DFT results

r2SCAN+SOC predicts that p-type transport in Ni2In-type SrH2 has a (PF/τ)_max (300 K) of 4.9 ×10¹⁰ W/(m K² s), a (PF/τ)_max (600 K) of 12 ×10¹⁰ W/(m K² s) and a (PF/τ)_max (900 K) of 20 ×10¹⁰ W/(m K² s).
r2SCAN+SOC gives electron transport in MgCd2ZnSe4 (space group I-4) a (PF/τ)_max (300 K) of 1.5 ×10¹⁰ W/(m K² s), a (PF/τ)_max (600 K) of 4.2 ×10¹⁰ W/(m K² s) and a (PF/τ)_max (900 K) of 7.4 ×10¹⁰ W/(m K² s).
r2SCAN+SOC gives p-type transport in BaCuScS3 (space group Cmcm) (remark: The undoped crystal's own electrons and holes change the coefficient by 10 μV/K or more up to 10¹⁸ per cm³ at 900 K, and the second set's often at heavier doping and lower temperature too. Those values hang on the gap, and on giving electrons and holes the same relaxation time. r2SCAN usually makes a gap too narrow. HSE06 gives these bands a gap of 1.76 eV) a maximum PF/τ at 300 K with a Seebeck coefficient of at least 100 μV/K in magnitude of 5.6 ×10¹⁰ W/(m K² s).
r2SCAN+SOC predicts that electrons in PdIn6Ga2O8 (space group Fm-3m) has a maximum PF/τ at 900 K with a Seebeck coefficient of at least 100 μV/K in magnitude of 9.1 ×10¹⁰ W/(m K² s).
r2SCAN+SOC predicts that p-type transport in HgCd2S3 (space group Cmc21) (remark: The undoped crystal's own electrons and holes change the coefficient by 10 μV/K or more up to 10¹⁸ per cm³ at 900 K, and the second set's often at heavier doping and lower temperature too. Those values hang on the gap, and on giving electrons and holes the same relaxation time. r2SCAN usually makes a gap too narrow. HSE06 gives these bands a gap of 1.60 eV) has a (PF/τ)_max (300 K) of 10 ×10¹⁰ W/(m K² s), a (PF/τ)_max (600 K) of 30 ×10¹⁰ W/(m K² s) and a (PF/τ)_max (900 K) of 51 ×10¹⁰ W/(m K² s).
HSE06+SOC gives electron transport in K2ZrGe2O7 (space group C2/c) a (PF/τ)_max (300 K) of 3.9 ×10¹⁰ W/(m K² s), a (PF/τ)_max (600 K) of 8.9 ×10¹⁰ W/(m K² s) and a (PF/τ)_max (900 K) of 15 ×10¹⁰ W/(m K² s).
HSE06+SOC gives holes in AgCuHgSnS4 (space group I-4) a (PF/τ)_max (300 K) of 16 ×10¹⁰ W/(m K² s), a (PF/τ)_max (600 K) of 42 ×10¹⁰ W/(m K² s) and a (PF/τ)_max (900 K) of 68 ×10¹⁰ W/(m K² s).
r2SCAN+SOC gives p-type transport in YCu2InO4 (space group P-3m1) (remark: The undoped crystal's own electrons and holes change the coefficient by 10 μV/K or more up to 10¹⁸ per cm³ at 600 K and up to 10¹⁹ at 900 K, and the second set's often at heavier doping and lower temperature too. Those values, of which some even have their sign reversed, hang on the gap, and on giving electrons and holes the same relaxation time. r2SCAN usually makes a gap too narrow. HSE06 gives these bands a gap of 1.89 eV) a (PF/τ)_max (300 K) of 40 ×10¹⁰ W/(m K² s), a (PF/τ)_max (600 K) of 60 ×10¹⁰ W/(m K² s) and a (PF/τ)_max (900 K) of 66 ×10¹⁰ W/(m K² s).